Simulation summary

Q: What does r2SCAN + spin-orbit coupling give for valence-band holes in orthorhombic ZnLa2O4 (Pnma)?
A: The Seebeck coefficient α for a doping density of 1e+18/cm³ at 600 K is 780 uV/K, the Seebeck coefficient α for a doping density of 1e+19/cm³ at 600 K is 582 uV/K, the Seebeck coefficient α for a doping density of 1e+20/cm³ at 600 K is 384 uV/K and the Seebeck coefficient α for a doping density of 1e+21/cm³ at 600 K is 191 uV/K.

Q: What does HSE06 + spin-orbit coupling give for electron carriers in monoclinic Sb2Se3 (C2/m)?
A: The Seebeck coefficient α for a doping density of 1e+18/cm³ at 600 K is -526 uV/K, the Seebeck coefficient α for a doping density of 1e+19/cm³ at 600 K is -335 uV/K, the Seebeck coefficient α for a doping density of 1e+20/cm³ at 600 K is -175 uV/K and the Seebeck coefficient α for a doping density of 1e+21/cm³ at 600 K is -41 uV/K.

Q: What does r2SCAN + spin-orbit coupling give for valence-band holes in tetragonal ReTi2B2 (P4/mbm) (remark: The undoped crystal's own electrons and holes change the coefficient by 10 μV/K or more up to 10²¹ per cm³ at 300 K, up to 10²¹ at 600 K and up to 10²¹ at 900 K, and the second set's often at heavier doping and lower temperature too. Those values hang on the overlap, and on giving electrons and holes the same relaxation time. r2SCAN can close a real gap. HSE06 gives these bands no gap)?
A: The Seebeck coefficient α for a doping density of 1e+18/cm³ at 600 K is 6 uV/K, the Seebeck coefficient α for a doping density of 1e+19/cm³ at 600 K is 6 uV/K, the Seebeck coefficient α for a doping density of 1e+20/cm³ at 600 K is 6 uV/K and the Seebeck coefficient α for a doping density of 1e+21/cm³ at 600 K is 9 uV/K.

Task: estimate the HSE06 + spin-orbit coupling result for electron carriers in rhombohedral CaZrB2O6 (R-3).
Answer: Seebeck coefficient α for a doping density of 1e+18/cm³ at 600 K -757 uV/K, Seebeck coefficient α for a doping density of 1e+19/cm³ at 600 K -559 uV/K, Seebeck coefficient α for a doping density of 1e+20/cm³ at 600 K -362 uV/K and Seebeck coefficient α for a doping density of 1e+21/cm³ at 600 K -171 uV/K

Task: estimate the HSE06 + spin-orbit coupling result for electron carriers in orthorhombic InScSr2S5 (Cmc2_1).
Answer: Seebeck coefficient α for a doping density of 1e+18/cm³ at 600 K -548 uV/K, Seebeck coefficient α for a doping density of 1e+19/cm³ at 600 K -352 uV/K, Seebeck coefficient α for a doping density of 1e+20/cm³ at 600 K -171 uV/K and Seebeck coefficient α for a doping density of 1e+21/cm³ at 600 K -45 uV/K

Q: What does r2SCAN + spin-orbit coupling give for electron carriers in monoclinic SnZnAg2Te3S (Cm) (remark: The undoped crystal's own electrons and holes change the coefficient by 10 μV/K or more up to 10¹⁸ per cm³ at 300 K, up to 10¹⁹ at 600 K and up to 10²⁰ at 900 K, and the second set's often at heavier doping and lower temperature too. Those values hang on the gap, and on giving electrons and holes the same relaxation time. r2SCAN usually makes a gap too narrow. HSE06 gives these bands a gap of 0.39 eV)?
A: The Seebeck coefficient α for a doping density of 1e+18/cm³ at 600 K is -45 uV/K, the Seebeck coefficient α for a doping density of 1e+19/cm³ at 600 K is -106 uV/K and the Seebeck coefficient α for a doping density of 1e+20/cm³ at 600 K is -116 uV/K.

Task: estimate the HSE06 + spin-orbit coupling result for valence-band holes in monoclinic CaGe4O9 (C2) (remark: The holes are so heavy that they may hop rather than move in bands, which the calculation assumes).
Answer: Seebeck coefficient α for a doping density of 1e+18/cm³ at 600 K 847 uV/K, Seebeck coefficient α for a doping density of 1e+19/cm³ at 600 K 649 uV/K, Seebeck coefficient α for a doping density of 1e+20/cm³ at 600 K 450 uV/K and Seebeck coefficient α for a doping density of 1e+21/cm³ at 600 K 251 uV/K

Task: estimate the r2SCAN + spin-orbit coupling result for electron carriers in monoclinic BaSb2B4O12 (C2/c).
Answer: Seebeck coefficient α for a doping density of 1e+18/cm³ at 600 K -540 uV/K, Seebeck coefficient α for a doping density of 1e+19/cm³ at 600 K -344 uV/K and Seebeck coefficient α for a doping density of 1e+20/cm³ at 600 K -163 uV/K

Q: What does r2SCAN + spin-orbit coupling give for electron carriers in orthorhombic Ca3GeO (Pnma) (remark: The undoped crystal's own electrons and holes change the coefficient by 10 μV/K or more up to 10¹⁸ per cm³ at 600 K and up to 10¹⁹ at 900 K, and the second set's often at heavier doping and lower temperature too. Those values hang on the gap, and on giving electrons and holes the same relaxation time. r2SCAN usually makes a gap too narrow. HSE06 gives these bands a gap of 0.65 eV)?
A: The Seebeck coefficient α for a doping density of 1e+18/cm³ at 600 K is -336 uV/K, the Seebeck coefficient α for a doping density of 1e+19/cm³ at 600 K is -275 uV/K, the Seebeck coefficient α for a doping density of 1e+20/cm³ at 600 K is -119 uV/K and the Seebeck coefficient α for a doping density of 1e+21/cm³ at 600 K is -42 uV/K.

Task: estimate the r2SCAN + spin-orbit coupling result for valence-band holes in tetragonal Ba4KSb3O (I4/mcm) (remark: The undoped crystal's own electrons and holes change the coefficient by 10 μV/K or more up to 10¹⁸ per cm³ at 900 K, and the second set's often at heavier doping and lower temperature too. Those values hang on the gap, and on giving electrons and holes the same relaxation time. r2SCAN usually makes a gap too narrow. HSE06 gives these bands a gap of 1.59 eV).
Answer: Seebeck coefficient α for a doping density of 1e+18/cm³ at 600 K 742 uV/K, Seebeck coefficient α for a doping density of 1e+19/cm³ at 600 K 544 uV/K, Seebeck coefficient α for a doping density of 1e+20/cm³ at 600 K 344 uV/K and Seebeck coefficient α for a doping density of 1e+21/cm³ at 600 K 136 uV/K

Q: What does HSE06 + spin-orbit coupling give for valence-band holes in chalcopyrite GaAgTe2?
A: The Seebeck coefficient α for a doping density of 1e+18/cm³ at 600 K is 513 uV/K, the Seebeck coefficient α for a doping density of 1e+19/cm³ at 600 K is 322 uV/K, the Seebeck coefficient α for a doping density of 1e+20/cm³ at 600 K is 162 uV/K and the Seebeck coefficient α for a doping density of 1e+21/cm³ at 600 K is 57 uV/K.

Task: estimate the HSE06 + spin-orbit coupling result for electron carriers in triclinic Y2SiO7C (P-1).
Answer: Seebeck coefficient α for a doping density of 1e+18/cm³ at 600 K -786 uV/K, Seebeck coefficient α for a doping density of 1e+19/cm³ at 600 K -588 uV/K, Seebeck coefficient α for a doping density of 1e+20/cm³ at 600 K -389 uV/K and Seebeck coefficient α for a doping density of 1e+21/cm³ at 600 K -188 uV/K

Q: What does HSE06 + spin-orbit coupling give for holes in K2PbP4O12 (I-4)?
A: The Seebeck coefficient α for a doping density of 1e+18/cm³ at 600 K is 648 uV/K, the Seebeck coefficient α for a doping density of 1e+19/cm³ at 600 K is 451 uV/K, the Seebeck coefficient α for a doping density of 1e+20/cm³ at 600 K is 258 uV/K and the Seebeck coefficient α for a doping density of 1e+21/cm³ at 600 K is 100 uV/K.

Task: estimate the HSE06 + spin-orbit coupling result for valence-band holes in monoclinic Bi2SrO4 (C2/m).
Answer: Seebeck coefficient α for a doping density of 1e+18/cm³ at 600 K 755 uV/K, Seebeck coefficient α for a doping density of 1e+19/cm³ at 600 K 556 uV/K, Seebeck coefficient α for a doping density of 1e+20/cm³ at 600 K 359 uV/K and Seebeck coefficient α for a doping density of 1e+21/cm³ at 600 K 166 uV/K

Q: What does HSE06 + spin-orbit coupling give for holes in CdZnTe2 (P-4m2)?
A: The Seebeck coefficient α for a doping density of 1e+18/cm³ at 600 K is 544 uV/K, the Seebeck coefficient α for a doping density of 1e+19/cm³ at 600 K is 350 uV/K, the Seebeck coefficient α for a doping density of 1e+20/cm³ at 600 K is 177 uV/K and the Seebeck coefficient α for a doping density of 1e+21/cm³ at 600 K is 58 uV/K.

Task: estimate the r2SCAN + spin-orbit coupling result for holes in ScInF6 (R-3) (remark: The holes are so heavy that they may hop rather than move in bands, which the calculation assumes).
Answer: Seebeck coefficient α for a doping density of 1e+18/cm³ at 600 K 885 uV/K, Seebeck coefficient α for a doping density of 1e+19/cm³ at 600 K 686 uV/K, Seebeck coefficient α for a doping density of 1e+20/cm³ at 600 K 488 uV/K and Seebeck coefficient α for a doping density of 1e+21/cm³ at 600 K 289 uV/K

Task: estimate the HSE06 + spin-orbit coupling result for holes in Sr3GaP3 (Cmce).
Answer: Seebeck coefficient α for a doping density of 1e+18/cm³ at 600 K 626 uV/K, Seebeck coefficient α for a doping density of 1e+19/cm³ at 600 K 429 uV/K, Seebeck coefficient α for a doping density of 1e+20/cm³ at 600 K 244 uV/K and Seebeck coefficient α for a doping density of 1e+21/cm³ at 600 K 100 uV/K

Task: estimate the r2SCAN + spin-orbit coupling result for electrons in La3Zn2Sb3O14 (R-3m).
Answer: Seebeck coefficient α for a doping density of 1e+18/cm³ at 600 K -461 uV/K, Seebeck coefficient α for a doping density of 1e+19/cm³ at 600 K -267 uV/K and Seebeck coefficient α for a doping density of 1e+20/cm³ at 600 K -102 uV/K

Task: estimate the HSE06 + spin-orbit coupling result for holes in wurtzite InN (P63mc).
Answer: Seebeck coefficient α for a doping density of 1e+18/cm³ at 600 K 684 uV/K, Seebeck coefficient α for a doping density of 1e+19/cm³ at 600 K 505 uV/K, Seebeck coefficient α for a doping density of 1e+20/cm³ at 600 K 309 uV/K and Seebeck coefficient α for a doping density of 1e+21/cm³ at 600 K 132 uV/K

Q: What does HSE06 + spin-orbit coupling give for valence-band holes in hexagonal AgSrAs (P6_3/mmc)?
A: The Seebeck coefficient α for a doping density of 1e+18/cm³ at 600 K is 363 uV/K, the Seebeck coefficient α for a doping density of 1e+19/cm³ at 600 K is 232 uV/K and the Seebeck coefficient α for a doping density of 1e+20/cm³ at 600 K is 105 uV/K.

Q: What does HSE06 + spin-orbit coupling give for valence-band holes in diamond cubic Si?
A: The Seebeck coefficient α for a doping density of 1e+18/cm³ at 600 K is 602 uV/K, the Seebeck coefficient α for a doping density of 1e+19/cm³ at 600 K is 404 uV/K, the Seebeck coefficient α for a doping density of 1e+20/cm³ at 600 K is 214 uV/K and the Seebeck coefficient α for a doping density of 1e+21/cm³ at 600 K is 69 uV/K.

Task: estimate the HSE06 + spin-orbit coupling result for electron carriers in orthorhombic AlScSe3 (Ama2).
Answer: Seebeck coefficient α for a doping density of 1e+18/cm³ at 600 K -643 uV/K, Seebeck coefficient α for a doping density of 1e+19/cm³ at 600 K -445 uV/K, Seebeck coefficient α for a doping density of 1e+20/cm³ at 600 K -253 uV/K and Seebeck coefficient α for a doping density of 1e+21/cm³ at 600 K -111 uV/K

Q: What does r2SCAN + spin-orbit coupling give for electron carriers in trigonal ordered Rb1.5Na0.5BeF4 (P-3m1)?
A: The Seebeck coefficient α for a doping density of 1e+18/cm³ at 600 K is -500 uV/K, the Seebeck coefficient α for a doping density of 1e+19/cm³ at 600 K is -304 uV/K and the Seebeck coefficient α for a doping density of 1e+20/cm³ at 600 K is -129 uV/K.

Task: estimate the HSE06 + spin-orbit coupling result for electrons in CoSc7Cl12 (R-3) (remark: The electrons are so heavy that they may hop rather than move in bands, which the calculation assumes).
Answer: Seebeck coefficient α for a doping density of 1e+18/cm³ at 600 K 426 uV/K, Seebeck coefficient α for a doping density of 1e+19/cm³ at 600 K 4 uV/K, Seebeck coefficient α for a doping density of 1e+20/cm³ at 600 K -378 uV/K and Seebeck coefficient α for a doping density of 1e+21/cm³ at 600 K -191 uV/K